Calculated properties

compound; symmetry; method; result
trigonal ZrTi2N3; P-3m1, No. 164; PET-OMat-S (machine-learned potential); "unit-cell volume 62.79 Å³; number of atoms in the cell 6; volume per atom 10.47 Å³"
rhombohedral TlAsTe2; R3m, No. 160; PBEsol; unit-cell volume (hexagonal axes, Z = 3) 355.7 Å³
hexagonal GaB3N3P; P-6m2, No. 187; rev-vdW-DF2; unit-cell volume (8 atoms) 109.0 Å³
cubic Np; Im-3m, No. 229; r2SCAN; "unit cell volume 34.28 Å³; number of atoms in the cell 2"
Ca2MgSe3; Immm; AM05; "volume of the unit cell (Z = 2) 286.3 Å³; volume per atom 23.86 Å³"
cubic MgNbFe4; F-43m, No. 216; r2SCAN; unit cell volume (24 atoms) 324.0 Å³
hexagonal NbO2; P63/mmc, No. 194; PBE+D3(BJ); unit cell volume (Z = 2) 74.07 Å³
KLi2CuO2; I4mm; r2SCAN; "volume of the conventional unit cell 156.0 Å³; number of formula units Z 2"
NaOs2P2; I4/mmm; r2SCAN; "unit-cell volume 156.2 Å³; number of formula units Z 2"
orthorhombic Fe2Ni3Ga3Ge2; Cmcm, No. 63; PBE; "cell volume V 530.8 Å³; number of atoms in the cell 40; volume per atom 13.27 Å³"
BaTiN2; I-42d; optB86b-vdW; "volume of the unit cell 269.6 Å³; number of formula units Z 4"
SnPb4S4Se; R3m; rev-vdW-DF2; "unit cell volume (hexagonal axes) 799.9 Å³; number of formula units Z 3; volume per atom 26.66 Å³"
orthorhombic CaBeC; Pnma, No. 62; r2SCAN; volume of the unit cell (12 atoms) 156.7 Å³
Pd2Pt2GeSi3; Pm; PET-OMat-S (machine-learned potential); "unit-cell volume 125.0 Å³; number of formula units Z 1"
monoclinic Nb2O3; C2/c, No. 15; r²SCAN+D4; "volume of the unit cell (Z = 4) 230.4 Å³; volume per atom 11.52 Å³"
monoclinic Cu3TaPdTe4; Cm, No. 8; r2SCAN; "unit cell volume 436.1 Å³; number of atoms in the cell 18"
monoclinic Cd2Hg2Se3S; Pm, No. 6; r2SCAN; "cell volume (8 atoms) 227.1 Å³; volume per atom 28.38 Å³"
Ba3MoO6; C2/m; PBEsol; cell volume V (20 atoms) 329.2 Å³
orthorhombic Cd2Ag3; Immm, No. 71; r2SCAN; unit-cell volume (10 atoms) 184.1 Å³
CsCl-type CaTl; -; r2SCAN; unit-cell volume (Z = 1) 57.41 Å³
orthorhombic Ge2As2Se; Cmc21, No. 36; r²SCAN+rVV10; "volume of the unit cell 484.8 Å³; number of formula units Z 4"
monoclinic Sr2VN3; C2/c, No. 15; r²SCAN+rVV10; conventional cell volume (48 atoms) 760.8 Å³
monoclinic AuCuIn2Te4; C2, No. 5; PBEsol; "unit-cell volume (16 atoms) 497.1 Å³; volume per atom 31.07 Å³"
Y2Ru2O7 pyrochlore; -; r2SCAN; cell volume (Z = 8) 1050 Å³